Ca₂PtZnGe₂ (P6̄m2, #187) by r²SCAN+rVV10 => maximum plasma frequency over all directions 5.10 eV, ħω_p,max − ħω_p,min 2.72 eV
Zr2SnC MAX phase (P63/mmc) by r²SCAN+rVV10 => maximum plasma frequency over all directions 5.42 eV, ħω_p,max − ħω_p,min 2.07 eV
Ho₂Sb₃Te (P4mm, #99) by r²SCAN+rVV10 => maximum plasma frequency over all directions 4.89 eV, ħω_p,max − ħω_p,min 2.63 eV
TlMo₂TcTe₃ (P2₁/m, #11) by r²SCAN+rVV10 => maximum plasma frequency over all directions 3.16 eV, ħω_p,max − ħω_p,min 2.24 eV
LaY2IrI3 (P21/m) by r²SCAN+rVV10 => maximum plasma frequency over all directions 2.05 eV, ratio of the second-smallest to the smallest plasma frequency 1.6
Ta₇B₄C₄ (Immm, #71) by r²SCAN+rVV10 => maximum plasma frequency over all directions 4.82 eV, ħω_p,max − ħω_p,min 2.96 eV
Hf₂In₃C (P3̄m1, #164) by r²SCAN+rVV10 => maximum plasma frequency over all directions 6.69 eV, ħω_p,max − ħω_p,min 4.63 eV
Lu₂Ir₂Si (Immm, #71) by r²SCAN+rVV10 => maximum plasma frequency over all directions 6.89 eV, ħω_p,max − ħω_p,min 3.69 eV
ErCoSi₂ (Cmcm, #63) by r²SCAN+rVV10 => maximum plasma frequency over all directions 5.94 eV, ħω_p,max − ħω_p,min 3.18 eV
Ir4PtBe7 (P4/mmm) by r²SCAN+rVV10 => maximum plasma frequency over all directions 7.68 eV, ħω_p,max − ħω_p,min 4.63 eV
LiZnSi (P6̄m2, #187) by r²SCAN+rVV10 => maximum plasma frequency over all directions 4.68 eV, ħω_p,max − ħω_p,min 1.90 eV
Ca7Zn4Ga4 (P-43m) by r²SCAN+rVV10 => maximum plasma frequency over all directions 0.90 eV, ħω_p,max − ħω_p,min 0.00 eV